DFT results

| compound | symmetry | case | functional | remark | result |
|---|---|---|---|---|---|
| non-crystalline O-Ge (33.3 at.% Ge, balance O) | - | Sb_{Ge} defect | HSE06 | this method failed its lab check; a learned potential made the glass | site-to-site spread (1σ) of the (+1/0) transition level above the valence band maximum 0.28 eV; site-to-site spread (1σ) of the (0/-1) transition level above the valence band maximum 0.35 eV; site-to-site spread (1σ) of the (+1/-1) transition level above the valence band maximum 0.24 eV |
| cubic CdO(100) on a hexagonal WSe2(0001) substrate | - | - | r2SCAN+rVV10 with HSE06 band edges | - | valence band offset of CdO with respect to WSe2 -0.459 eV; conduction band offset of CdO with respect to WSe2 -0.996 eV |
| Mg3 Mn1 Ni3 O8 | R-3m | - | HSE06 | - | theoretical energy band gap 3.58 eV |
| Fe5 Mn1 Rh6 | Cmmm | - | r2SCAN | - | minimum Fe–Rh interatomic distance 2.58 Å; minimum Mn–Rh interatomic distance 2.62 Å |
| Mo1 V2 W1 | P4/mmm | - | r2SCAN | - | average interband dielectric loss factor ε″ over the 800–2500 nm band 31 |
| BaCa3S4 | Cmmm | +4.5% shear strain between [001] and [100] | PBEsol | - | softest optical mode frequency at q = 0 (negative if unstable) 82.91 cm^-1; mean electronic dielectric constant ε_∞ 5.228; directionally averaged long-wavelength refractive index 2.287 |
| Br6 Cu1 Rb2 Rh1 | P-3m1 | - | r2SCAN+rVV10 | - | magnitude of C_Q(Br) 260 MHz; highest Br NQR frequency 132 MHz |
| C3H6Cl6Si3 | P-1 | - | r2SCAN+D3(BJ) | - | softest optical mode frequency at q = 0 (negative if unstable) 36.12 cm^-1 |
| La4 P1 S3 | Pm-3m | - | r2SCAN+rVV10 | - | ħω_p 4.84 eV; rms band velocity at the Fermi level 7.28 ×10⁵ m/s; electrical resistivity times electron MFP 15.5 ×10⁻¹⁶ Ω m² |
| Bi1 Ca2 | I4/mmm | (101)-oriented surface | r2SCAN+rVV10 | - | surface formation energy 0.73 J/m2 |
| CuRuO(AsO4) | P-1 | - | r2SCAN | - | d ln μ/d ln V of the magnetic moment μ 0.37; inverse volume compressibility 128 GPa |
| Au1 Ga1 Mg2 Se4 | I-42m | at a pressure of 4 GPa | r2SCAN | without LO-TO splitting | highest optical phonon frequency at Γ 318 cm^-1 |
| Ac2 Ce1 O6 Y1 | P2_1/c | - | r2SCAN+U | - | E_hull 25 meV atom⁻¹; density 7.68 g/cm^3 |
| Mg2Ni2Ga | C2/c | - | r2SCAN | - | formation enthalpy -0.28 eV atom⁻¹ |
| MnSiF6·6H2O | P-3 | - | r2SCAN+U+rVV10 shifted to the HSE06 gap | - | photon energy hν at the 1 per micron onset of direct absorption 7.21 eV; theoretical absorption onset energy minus bandgap 1.95 eV; photon energy hν at the 10 per micron onset of direct absorption 9.18 eV; optical absorption coefficient for vertical transitions at a wavelength of 589 nm 0.00 per μm; ideal solar cell efficiency for a 0.5 μm thick absorber with direct absorption only 0.0 % |
| Cl8 Na2 Sr3 | C2/m | - | r2SCAN+rVV10 | - | mean Bader basin volume V_Bader of Na 10.4 Å3; mean Bader basin volume V_Bader of Sr 18.7 Å3; mean Bader basin volume V_Bader of Cl 38.8 Å3 |